Computed values

K2AgTaTe4 in Fddd was studied in perturbation theory (r2SCAN), where its AMSET input high-frequency relative permittivity equals 5.8.
hexagonal chromium germanide CrGe$_2$ in P6$_2$22, hexagonal (on the lattice of CrSi2) was studied in DFT-PBEsol, where its min. optical phonon freq. at Γ (imag. as negative) equals 146.9 1/cm.
Within DFT-PBEsol, orthorhombic Hg$_4$SSe$_3$ in Amm2, orthorhombic is found to have an average volume per atom of 28.1 Å³/atom.
tetragonal InZn$_2$ intermetallic in I4/mmm, tetragonal was studied in DFT-HSE06, where its computed band gap equals 0.00 eV.
Within DFT (LDA), a (21$\bar{3}$0)-oriented surface of hexagonal ZrTi$_2$ intermetallic in P6/mmm, hexagonal is found to have a WF of 4.15 eV.
orthorhombic YAu$_2$Zn$_4$ intermetallic in Cmmm, orthorhombic was studied in DFT-r2SCAN, where its V$_{zz}$(Y) equals 6.78 ×10²¹ V/m² and its EFG asymmetry parameter η at the Y site equals 0.08.
tetragonal Nb$_4$MnRh$_5$ intermetallic in P4/mmm, tetragonal was studied in DFT-r2SCAN, where its average Bader volume of Nb equals 13.6 Å³, its average Bader volume of Mn equals 10.7 Å³ and its average Bader volume of Rh equals 17.6 Å³.
orthorhombic magnesium tantalum nitride Mg$_2$TaN$_3$ in Cmc2$_1$, orthorhombic was studied in DFT-r2SCAN, where its nearest-neighbour Ta–N distance equals 1.90 Å and its nearest-neighbour Mg–N distance equals 2.08 Å.
Within DFT-r2SCAN, monoclinic sodium gallium phosphide NaGaP in C2/m, monoclinic is found to have a computed band gap of 0.77 eV.
orthorhombic BaLaZn$_{10}$ intermetallic in Pmmm, orthorhombic was studied in DFT-r2SCAN, where its C$_{11}$ equals 137 GPa, its C$_{12}$ equals 41.4 GPa, its C$_{13}$ equals 43.2 GPa, its C$_{22}$ equals 95.5 GPa, its C$_{23}$ equals 54.7 GPa and its C$_{33}$ equals 94.6 GPa.
Within DFT-r2SCAN, a random alloy of Al$_{2.5}$Fe$_{1.5}$C$_3$ in R$\bar{3}$m, rhombohedral is found to have a mixing enthalpy of 147.2 meV atom⁻¹, an Ω (regular solution model) of 1.099 eV per shared site, a density of 3.95 g/cm³ and a deviation from Vegard's law, (V − V$_{Vegard}$)/V$_{Vegard}$ of 4.3 %.
BaNiO2 in Cmcm (at 600 K) was studied in r2SCAN+U, where its median phonon group velocity (heat-carrying modes, minimum-κ direction) equals 1.9 km s⁻¹ and its median lifetime of phonons carrying heat along the worst-conducting direction equals 1.4 ps.
tetragonal Co$_4$PdPt$_5$ intermetallic in P4/mmm, tetragonal was studied in DFT-r2SCAN, where its unscreened plasma frequency equals 6.48 eV, its r.m.s. Fermi speed equals 5.58 ×10⁵ m/s, its figure of merit ρ$_{0λ}$ equals 7.71 ×10⁻¹⁶ Ω m², its ω$_p$,min equals 5.00 eV, its maximum plasma frequency equals 7.11 eV and its ρλ product along the best axis equals 6.12 ×10⁻¹⁶ Ω m².
Within DFT-r2SCAN, tetragonal Be$_2$GeSiP$_4$ in I$\bar{4}$, tetragonal is found to have a density of 2.95 g/cm³, an E$_{compound}$ − E$_{competing}$ phases of 1 meV atom⁻¹ and a cohesive energy (E$_{coh}$) of 4.11 eV per atom.
tetragonal Zr$_2$NbRh intermetallic in P4/mmm, tetragonal was studied in DFT-r2SCAN, where its ρ$_{0λ}$ within the basal plane equals 8.028 10⁻¹⁶ Ω m² and its ρλ figure of merit for c-axis transport equals 13.52 10⁻¹⁶ Ω m².
monoclinic Fe$_2$Co$_3$Ni$_2$ intermetallic in C2/m, monoclinic was studied in DFT-r2SCAN, where its g(E$_F$) equals 0.71 per eV per atom.
tetragonal Ti$_2$Fe$_2$Co$_2$AlGa in P$\bar{4}$m2, tetragonal was studied in DFT-PBEsol, where its min. optical phonon freq. at Γ (imag. as negative) equals 182.4 1/cm.
Within r2SCAN+rVV10 with HSE06 band edges, an O-site vacancy in triclinic C$_{20}$H$_{14}$O$_2$ in P$\bar{1}$, triclinic is found to have a number of unpaired electrons (q = +1) of 1 and a number of unpaired electrons (q = 0) of 2.
Within DFT-r2SCAN, HfTiCo2Cu2Al2 in P-4m2 is found to have a V$_{zz}$(Cu) of 0.10 ×10²¹ V/m², an EFG asymmetry parameter η at the Cu site of 0.01, a magnitude of C$_Q$(Cu) of 0.543 MHz and a max. NQR freq. (Cu) of 0.272 MHz.
Within DFT-r2SCAN, tetragonal Fe$_5$IrPt$_2$ intermetallic in I4/mmm, tetragonal is found to have an imaginary dielectric function ε$_2$ (interband only) at 3 eV of 18 and an imaginary dielectric function ε$_2$ (interband only) at 5 eV of 6.9.
Within TM, orthorhombic Ta$_4$ReWMn$_2$ intermetallic in Pmm2, orthorhombic (remark: doubtful: it includes the strain energy of another functional's geometry) is found to have a formation energy per atom of -0.24 eV per atom.
orthorhombic CsAlSiO$_4$ in Pna2$_1$, orthorhombic was studied in DFT-r2SCAN (remark: signs depend on the cell's orientation), where its Pockels tensor component r$_{42}$ equals 0.40 pm/V, its Pockels tensor component r$_{23}$ equals 0.39 pm/V, its Pockels tensor component r$_{51}$ equals -0.39 pm/V, its Pockels tensor component r$_{33}$ equals -0.37 pm/V and its Pockels tensor component r$_{13}$ equals -0.21 pm/V.
Within DFT-r2SCAN, ScRu2IrC in P4/mmm is found to have a mean net atomic charge of Sc from Bader analysis of 1.65 e, a mean net atomic charge of Ru from Bader analysis of -0.10 e, a mean net atomic charge of Ir from Bader analysis of -0.48 e and a mean net atomic charge of C from Bader analysis of -0.98 e.
orthorhombic Ba$_3$GaBi$_3$ intermetallic in Cmce, orthorhombic was studied in r2SCAN+rVV10 shifted to the HSE06 gap, where its computed excess of the optical onset over the energy gap equals 0.39 eV, its direct absorption edge (α = 10 μm⁻¹) equals 1.41 eV, its direct absorption coefficient at 589 nm equals 30 per μm and its ideal PCE at 0.5 μm absorber thickness (direct transitions only) equals 8.7 %.